First-principles data

1. AgZn8Ga2 (space group C2/m, no. 12): r2SCAN meta-GGA elastic stiffness constant C11 184 GPa, elastic stiffness constant C12 60.3 GPa, elastic stiffness constant C13 66.1 GPa, elastic stiffness constant C22 114 GPa, elastic stiffness constant C23 60.9 GPa, elastic stiffness constant C33 84.5 GPa